Calculated properties

HfTaSi$_{2}$O$_{7}$ (#5) by DFT (PBEsol) (remark: without LO-TO splitting) → highest optical phonon frequency at Γ 1144 cm^-1
AgCuIn$_{2}$S$_{4}$ (#82), at 4 GPa by DFT (r2SCAN) (remark: without LO-TO splitting) → highest optical phonon frequency at Γ 343 cm^-1
NbCo$_{6}$Al$_{5}$ (#65) by SevenNet-l3i5 (machine-learned potential) (remark: without LO-TO splitting) → highest optical phonon frequency at Γ 341 cm^-1
Na2LaInSe4 (P2/m) by DFT (PBEsol) (remark: without LO-TO splitting) → highest optical phonon frequency at Γ 192 cm^-1
VNb$_{2}$TaC$_{4}$ (#25) by DFT (PBEsol) (remark: without LO-TO splitting) → highest optical phonon frequency at Γ 714 cm^-1
Ag$_{3}$Ga(PO$_{4}$)$_{2}$ (#12) by DFT (r2SCAN) (remark: has imaginary modes; without LO-TO splitting) → highest optical phonon frequency at Γ 1114 cm^-1
Sc3CuNi2 (P4/mmm) by DFT (PBEsol) (remark: without LO-TO splitting) → highest optical phonon frequency at Γ 267 cm^-1
W$_{2}$Co$_{3}$Al (#65) by DFT (PBEsol) (remark: without LO-TO splitting) → highest optical phonon frequency at Γ 435 cm^-1
HgCr$_{2}$S$_{4}$ (mercury chromium sulfide) (#227) by hybrid DFT (HSE06) (remark: without LO-TO splitting) → highest optical phonon frequency at Γ 386 cm^-1
Mg$_{2}$SnSe$_{4}$ (#62) by r²SCAN+rVV10 (remark: without LO-TO splitting) → highest optical phonon frequency at Γ 309 cm^-1
LiHfCu$_{4}$ (#216) by hybrid DFT (HSE06) (remark: without LO-TO splitting) → highest optical phonon frequency at Γ 357 cm^-1
Mo3Ir (Pm-3n), +2% uniaxial strain along [111] by HSE12 (remark: without LO-TO splitting) → highest optical phonon frequency at Γ 228 cm^-1